DFT results

Task: estimate the r2SCAN+D3(BJ) result for Pt2ZrSe6 [P-31m, trigonal].
Answer: calculated lowest direct bandgap 0.937 eV

Task: estimate the r²SCAN result for Zr8Ni3Au [C222].
Answer: E_f -0.33 eV/atom

Q: What does r2SCAN+rVV10 give for Cd2MgTeSe2 [I-4m2, tetragonal]?
A: The total magnetic moment per atom is 0.00 μ_B/atom.

Q: What does vdW-DF-C09 give for HgCd2Se2S [Cm, monoclinic]?
A: The electron effective mass is 0.04 m₀.

Task: estimate the HSE06 with spin–orbit coupling result for free carriers (electrons) in normal spinel TiMg2O4 (remark: The electrons are so heavy that they may hop rather than move in bands, which the calculation assumes).
Answer: maximum power factor per unit relaxation time (PF/τ) at 300 K 25 ×10¹⁰ W/(m K² s), maximum power factor per unit relaxation time (PF/τ) at 600 K 25 ×10¹⁰ W/(m K² s) and maximum power factor per unit relaxation time (PF/τ) at 900 K 22 ×10¹⁰ W/(m K² s)

Q: What does r2SCAN with the gap of HSE06, with independent particles give for BiMnSrF [P4/nmm, tetragonal] (gap: HSE06)?
A: The absorber thickness for OD = 3 at λ = 193 nm is 54 nm, the film RI at 193 nm is 1.16 and the optical constant k of the film at 193 nm is 2.08.

Task: estimate the r²SCAN result for PuS [R-3m, rhombohedral].
Answer: electronic DOS at the Fermi energy 0.45 per eV per atom

Q: What does r2SCAN+rVV10 with HSE06 band edges give for GeBi2Te4/In2Se3-tet bilayer?
A: The conduction band offset ΔE_c (positive if lower in In2Se3-tet) is -0.712 eV.